Calculated properties

Q: What does r²SCAN+rVV10 give for La3Bi2Te [Immm, no. 71]?
A: The G is 30.7 GPa, the modulus of elasticity is 77.9 GPa, the Poisson's ratio (μ) is 0.27, the density is 7.51 g/cm³, the hydrostatic bulk modulus is 55.7 GPa and the elastic anisotropy (universal index) is 2.1.

Task: estimate the r2SCAN result for La2CuAsS5 [Cmc21, no. 36].
Answer: G 18.0 GPa, modulus of elasticity 49.5 GPa, Poisson's ratio (μ) 0.38, density 4.79 g/cm³, hydrostatic bulk modulus 63.8 GPa and elastic anisotropy (universal index) 2.2

Task: estimate the r2SCAN result for YAuBi [F-43m, no. 216].
Answer: G 4 GPa and modulus of elasticity 13 GPa

Q: What does r2SCAN give for NiPb [P4/nmm, no. 129]?
A: The G is 17 GPa and the modulus of elasticity is 47 GPa.

Q: What does r²SCAN+U give for TiSnO4 [Pmma, no. 51]?
A: The G is 53.8 GPa and the modulus of elasticity is 147 GPa.

Q: What does r2SCAN give for Ba2FeO4 [I4/mmm, no. 139]?
A: The G is 47 GPa and the modulus of elasticity is 123 GPa.

Task: estimate the r²SCAN+rVV10 result for Sb4Te3 [R-3m, no. 166].
Answer: G 22.2 GPa, modulus of elasticity 54.7 GPa, Poisson's ratio (μ) 0.23, density 6.41 g/cm³, hydrostatic bulk modulus 30.3 GPa and elastic anisotropy (universal index) 3.0

Task: estimate the r²SCAN+U result for TiNbSbO6 [P-1, no. 2].
Answer: G 64 GPa and modulus of elasticity 161 GPa

Task: estimate the r2SCAN result for Na6Ag7 [R-3m, no. 166].
Answer: G 14 GPa and modulus of elasticity 38 GPa

Task: estimate the r2SCAN result for AgPdTe2 [Pmma, no. 51].
Answer: G 17.0 GPa, modulus of elasticity 47.7 GPa, Poisson's ratio (μ) 0.40, density 8.30 g/cm³, hydrostatic bulk modulus 79.0 GPa and elastic anisotropy (universal index) 0.59

Q: What does r2SCAN give for C15b CaMgNi4?
A: The G is 55.9 GPa, the modulus of elasticity is 145 GPa, the Poisson's ratio (μ) is 0.29, the density is 5.93 g/cm³, the hydrostatic bulk modulus is 117 GPa and the elastic anisotropy (universal index) is 0.16.

Task: estimate the r2SCAN result for La2Cu2GeSi [P-6m2, no. 187].
Answer: G 47.8 GPa, modulus of elasticity 121 GPa, Poisson's ratio (μ) 0.26, density 6.42 g/cm³, hydrostatic bulk modulus 83.9 GPa and elastic anisotropy (universal index) 0.37

Q: What does r2SCAN give for CdAlSbSe [R3m, no. 160]?
A: The G is 24 GPa and the modulus of elasticity is 62 GPa.

Q: What does r2SCAN give for Sc5Si3 [P63/mcm, no. 193]?
A: The G is 76.7 GPa, the modulus of elasticity is 180 GPa, the Poisson's ratio (μ) is 0.18, the density is 3.27 g/cm³, the hydrostatic bulk modulus is 91.2 GPa and the elastic anisotropy (universal index) is 0.08.
In the lab, Sc5Si3 (P63/mcm) shows a density of 3.3 g/cm³ (Mn5Si3 type).

Task: estimate the r2SCAN result for CaGaP [Pnma, no. 62].
Answer: G 37.1 GPa, modulus of elasticity 91.9 GPa, Poisson's ratio (μ) 0.24, density 3.59 g/cm³, hydrostatic bulk modulus 58.2 GPa and elastic anisotropy (universal index) 0.18

Q: What does r2SCAN give for Zr2Pd4GaAl [P-3m1]?
A: The G is 50.5 GPa, the modulus of elasticity is 137 GPa, the Poisson's ratio (μ) is 0.36, the density is 8.58 g/cm³, the hydrostatic bulk modulus is 159 GPa and the elastic anisotropy (universal index) is 0.24.

Task: estimate the PBEsol result for YNbSi [P4/nmm, no. 129].
Answer: G 34 GPa and modulus of elasticity 94 GPa

Q: What does r2SCAN give for Zn6Mn5Ge3N14 [P3, no. 143]?
A: The G is 73 GPa and the modulus of elasticity is 192 GPa.

Task: estimate the r²SCAN+rVV10 result for Li2Ca2Sn2Te5 [P-3m1].
Answer: G 25 GPa and modulus of elasticity 62 GPa

Task: estimate the r²SCAN+rVV10 result for RbSbS2 [P-1, no. 2].
Answer: G 12.0 GPa, modulus of elasticity 30.3 GPa, Poisson's ratio (μ) 0.27, density 3.85 g/cm³, hydrostatic bulk modulus 21.1 GPa and elastic anisotropy (universal index) 0.89

Q: What does r2SCAN give for Ca5P8 [C2/m, no. 12]?
A: The G is 42 GPa and the modulus of elasticity is 100 GPa.

Task: estimate the r2SCAN result for Hf2Ni3Sn2 [R3m].
Answer: G 56.9 GPa, modulus of elasticity 152 GPa, Poisson's ratio (μ) 0.33, density 10.9 g/cm³, hydrostatic bulk modulus 149 GPa and elastic anisotropy (universal index) 0.67

Task: estimate the r2SCAN result for Ba2Ni2Al [C2/c, no. 15].
Answer: G 11.4 GPa, modulus of elasticity 30.2 GPa, Poisson's ratio (μ) 0.32, density 5.32 g/cm³, hydrostatic bulk modulus 27.2 GPa and elastic anisotropy (universal index) 1.1

Task: estimate the r2SCAN result for Y3RhCu2 [P-3m1, no. 164].
Answer: G 36.2 GPa, modulus of elasticity 95.4 GPa, Poisson's ratio (μ) 0.32, density 6.71 g/cm³, hydrostatic bulk modulus 87.2 GPa and elastic anisotropy (universal index) 0.01